formula	space group	case	functional	remark	adsorption energy of H by RPBE [eV]
ZrSn2	Fddd	(311) surface	RPBE	-	-0.24
ZnKSb	P63/mmc	-	RPBE	relaxed again to a volume 10% larger than its try's	0.60